Simulation summary

- AsSeCl (P3m1): r2SCAN+D3(BJ) direction-averaged hole mass m$_{h}$ (harmonic mean) 0.850 m₀
- lanthanum molybdenum oxide (La$_{2}$MoO$_{5}$) (I4/m): r2SCAN+U shifted to the HSE06 gap n$_{⊥c}$ (λ = 589 nm) 2.38, RI at 589 nm (along c) 3.15
- Cu$_{2}$ZnSiTe$_{2}$S$_{2}$ (C2), S-on-Te antisite (STe), in the growth limit that most favours this defect: r2SCAN with HSE06 band edges charge-state 0 formation energy (E$_{F}$ at the VB maximum) 0.16 eV, charge-state -1 formation energy (E$_{F}$ at the VB maximum) 2.26 eV
- palladium zirconium telluride (PdZrTe$_{2}$) (P2$_{1}$/c): r2SCAN+rVV10 Pd 4d PDOS at E$_{F}$ (states/eV/Pd atom) 0.080, Zr 4d PDOS at E$_{F}$ (states/eV/Zr atom) 0.22, Te 5s PDOS at E$_{F}$ (states/eV/Te atom) 0.001, Te 5p PDOS at E$_{F}$ (states/eV/Te atom) 0.082
- LuGeTe$_{3}$ (P$\bar{3}$1m): r2SCAN+rVV10 electron DOS mass m$_{de}$ 0.97 m₀, conduction band effective density of states N$_{c}$ at 300 K 2.4e+19 cm⁻³, energy difference between the first and second conduction bands 0.67 eV, hole effective mass m$_{p}$* 0.47 m₀, density-of-states mass m$_{d}$* for holes 1.2 m₀, hole effective density of states (Nv) at 300 K 3.2e+19 cm⁻³
- Cu$_{2}$CdGeTeS$_{3}$ (Cm), F substituting for S (FS), 2a position (0.88, 0, 0.73), optimal growth conditions for forming this defect: r2SCAN with HSE06 band edges charge-state +1 formation energy (E$_{F}$ at the VB maximum) 0.52 eV, charge-state -1 formation energy (E$_{F}$ at the VB maximum) 1.79 eV
- Sr-Mg-Al compound SrMg$_{3}$Al$_{2}$ (C2/m): r²SCAN C$_{11}$ 56.2 GPa, C$_{12}$ 30.7 GPa, C$_{13}$ 27.8 GPa, C$_{22}$ 70.1 GPa, C$_{23}$ 21.5 GPa, C$_{33}$ 64.2 GPa
- Tl2SrAs2O7 (C2): r²SCAN total magnetic moment per atom 0.00 μ_B/atom